Formula & Symmetry & Case & Theory & Sommerfeld constant [mJ/(mol K²)] \\
\hline
PtNi3SiGe & P-6m2 & - & PBEsol+DMFT & 10.854 \\
rhombohedral AgCo3TaTi & R3m & - & PBEsol+DMFT & 51.516 \\
ZrTaV4 & Pmma & - & PBEsol+DMFT & 31.584 \\
tetragonal FeGa2IrLa & I-4m2 & using the LaFeIrSi2 cell parameters & PBEsol+DMFT & 31.640 \\
rhombohedral Al2Co4CrNi & R-3m & - & PBEsol+DMFT & 108.88 \\
ZrNi4Sn & F-43m & - & PBEsol+DMFT & 21.786 \\
tetragonal Cu2Pt2Ti & I4/mmm & - & PBEsol+DMFT & 8.015 \\
tetragonal AlNi4Zn3 & I4/mmm & - & PBEsol+DMFT & 7.888 \\
Mg2RhAu & Fm-3m & - & PBEsol+DMFT & 5.704 \\
(001) tetragonal C2OTi6 surface & P42/mnm & thickness t = 4.6 Å & PBEsol+DMFT & 31.905 \\
monoclinic Co2Mg3ScY & C2/m & - & PBEsol+DMFT & 14.602 \\
MgZr2Ti & P4/mmm & - & PBEsol+DMFT & 8.744 \\
trigonal Co6Ge4Ir & P3m1 & - & PBEsol+DMFT & 50.27 \\
rhombohedral N8Ti3Y5 & R-3m & using the Y5Zr3N8 cell parameters & PBEsol+DMFT & 16.90 \\
(001) orthorhombic MoSiTi surface & Pnma & thickness t = 4.0 Å & PBEsol+DMFT & 7.233 \\
(100) tetragonal MgNiPt2 surface & I4/mmm & thickness t = 5.9 Å & PBEsol+DMFT & 24.228 \\